Simulation summary

| crystal | symmetry | theory | result |
|---|---|---|---|
| Ga2FeZr6 | P-62m | r2SCAN | unit cell volume 179.0 Å³; number of formula units Z 1 |
| Cu3Rh | I4/mmm | vdW-DF2 | unit cell volume (8 atoms) 110.9 Å³ |
| TaCu2AgTe2S2 | P222 | r2SCAN | unit cell volume 410.2 Å³; number of formula units Z 2; volume per atom 25.64 Å³ |
| rutile WO2 | P42/mnm | PBE | unit cell volume 66.77 Å³; number of atoms in the cell 6 |
| FeLiP2O7 | P21/m | r²SCAN+U | unit cell volume 214.7 Å³; number of atoms in the cell 22 |
| TiSiAs | P4/nmm | PBEsol | unit cell volume (6 atoms) 92.10 Å³ |
| CrAlO3 | R32 | r2SCAN | unit cell volume (hexagonal axes) 272.4 Å³; number of formula units Z 6; volume per atom 9.080 Å³ |
| NbTa2Si6 | C222 | PBE | unit cell volume 263.7 Å³; number of formula units Z 2 |
| CdGa2Se2Te2 | C2 | PBEsol | unit cell volume 397.0 Å³; number of formula units Z 2 |
| minrecordite ZnCaC2O6 | - | PET-MAD-S 1.6 (machine-learned potential) | unit cell volume (hexagonal axes) 321.1 Å³; number of atoms in the cell 30 |
| SnZnAsP | Cc | rev-vdW-DF2 | unit cell volume (16 atoms) 398.1 Å³; volume per atom 24.88 Å³ |
| Al7As5Se3 | Pmc21 | r²SCAN+rVV10 | unit cell volume 707.7 Å³; number of formula units Z 2; volume per atom 23.59 Å³ |